Computed values

PET-OMat-S (machine-learned potential) predicts that InGa3Sb3As [Amm2] has a volume of the conventional unit cell of 478.7 Å³ and a number of atoms in the cell of 16.